Calculated properties

Q: What does GGA-PBEsol give for Na2AcLuTe4 (P2/m) (remark: doubtful)?
A: The electron effective mass is 0.41 electron masses.

Q: What does r²SCAN give for Ni2MnS3 (R3m)?
A: The formation energy is -0.7 eV per atom.

Task: estimate the r²SCAN result for PbSn3O8 (Immm).
Answer: volume 13 Å³ per atom

Q: What does r2SCAN shifted to the HSE06 gap give for SrCaCu2O4 (Amm2)?
A: The calculated onset above band gap is 0.10 eV, the onset of direct absorption at 10 per μm is 3.49 eV, the direct absorption at 589 nm is 0.00 per μm and the efficiency of an ideal solar cell 0.5 μm thick by direct absorption is 1.7 %.

Q: What does r2SCAN+rVV10 give for Fm-3m Pt(100) on Pm-3m KMgF3(100)?
A: The shortest distance across is 2.70 Å and the interface dipole is 0.938 eV.

Task: estimate the r2SCAN+rVV10 result for AcMg3Bi3 (R-3).
Answer: field gradient Vzz (Ac) -1.56 ×10²¹ V/m², field gradient's asymmetry (Ac) 0.00, field gradient Vzz (Mg) -0.37 ×10²¹ V/m², field gradient's asymmetry (Mg) 0.13, quadrupole coupling size (Mg) 1.78 MHz and highest NQR line (Mg) 0.532 MHz

Q: What does r2SCAN+rVV10 give for Ba2PbSbAs (P21/m)?
A: The electrons per atom (filled shells, Ba 5p) is 6.0, the band centre from the valence band top (filled shells, Ba 5p) is -13.60 eV, the electrons per atom (filled shells, Pb 6s) is 1.7, the band centre from the valence band top (filled shells, Pb 6s) is -8.59 eV, the electrons per atom (filled shells, Pb 6p) is 2.6 and the electrons per atom (filled shells, Sb 5s) is 1.7.

Q: What does r2SCAN+rVV10 shifted to the HSE06 gap give for Tl2Te3 (C2/c)?
A: The calculated onset above band gap is 0.21 eV, the onset of direct absorption at 10 per μm is 1.59 eV, the direct absorption at 589 nm is 59 per μm and the efficiency of an ideal solar cell 0.5 μm thick by direct absorption is 24.1 %.

Q: What does r²SCAN give for 6H-BaRuO3 (P63/mmc)?
A: The formation energy is -2.0 eV per atom.

Q: What does r²SCAN give for Hf6PdIn2 (P-62m)?
A: The mean Bader basin volume (Hf) is 18.9 Å³, the mean Bader basin volume (Pd) is 24.8 Å³ and the mean Bader basin volume (In) is 26.9 Å³.

Task: estimate the r²SCAN result for In7RhGeO8 (F-43m).
Answer: bulk modulus 129 GPa

Task: estimate the r²SCAN result for SrMg2Ga4Al (R-3m).
Answer: quadrupole coupling size (Mg) 2.26 MHz, highest NQR line (Mg) 0.679 MHz, field gradient Vzz (Al) -2.63 ×10²¹ V/m², field gradient's asymmetry (Al) 0.00, quadrupole coupling size (Al) 9.31 MHz and highest NQR line (Al) 2.79 MHz

Task: estimate the r²SCAN result for Ca2Cu4GaGe3 (P-4m2).
Answer: interband ε2 (0.5 eV) 57, interband ε2 (0.75 eV) 36, interband ε2 (1 eV) 20, interband ε2 (1.25 eV) 17, interband ε2 (1.5 eV) 16 and interband ε2 (2 eV) 12

Task: estimate the r²SCAN result for YNi2Sn3 (I4/mmm).
Answer: calculated band gap with spin-orbit coupling 0.00 eV

Q: What does r2SCAN+U give for FeAu3O6 (C2/m) (for T = 600 K)?
A: The lattice thermal conductivity (a) is 7.8 W/(m K), the lattice thermal conductivity (b) is 8.9 W/(m K) and the lattice thermal conductivity (c) is 6.2 W/(m K).

Task: estimate the r2SCAN+rVV10 with HSE06 band edges result for F-43m AlAs(110) on Fd-3m Ge(110) (remark: this method missed its lab check).
Answer: conduction offset (film less substrate) 0.02 eV
Measurements on the interface of Ge with AlAs find a conduction band offset of 0.67 eV (in size, average, amorphous or crystalline Ge on AlAs and AlAs on Ge(100), photoemission).

Q: What does G₀W₀@r2SCAN give for Au5CdAl2 (Immm)?
A: The lifetime of electrons at 2 eV by G0W0 is 12.1 fs, the inelastic mean free path of electrons at 2 eV by G0W0 is 12.7 nm, the inelastic mean free path of electrons at 5 eV by G0W0 is 3.3 nm, the lifetime of holes at 2 eV by G0W0 is 11.2 fs and the inelastic mean free path of holes at 2 eV by G0W0 is 9.0 nm.

Task: estimate the LDA result for Si2HCl5 (P21/c).
Answer: hole mass (harmonic mean over directions) 3.266 m_e

Task: estimate the PET-MAD-S 1.6 (machine-learned potential) result for TaNb2Si2 (P4/mbm).
Answer: formation energy -0.7 eV per atom

Q: What does GGA-PBEsol give for fluorite-type AuIn2?
A: The formation energy is -0.3 eV per atom.
Experimentally, it has a formation enthalpy of -18 kcal/mol (298.15 K).

Q: What does r2SCAN+rVV10 give for C23H16O (P-1)?
A: The mean Bader charge (C) is 0.01 e, the mean Bader charge (H) is 0.06 e and the mean Bader charge (O) is -1.18 e.

Q: What does r2SCAN+D4 give for Hf2GeTe2 (P63/mmc)?
A: The magnetic moment is 0.0 μB per atom.

Q: What does r²SCAN give for Zr2Co3Ni4 (Fmmm)?
A: The mean energy of a set of vacancies is 1.77 eV.

Task: estimate the GGA-PBEsol result for Cs2ZrCl6 (P-3m1) (remark: doubtful: two programs disagree under PBEsol).
Answer: hole mass (harmonic mean over directions) 2.488 m_e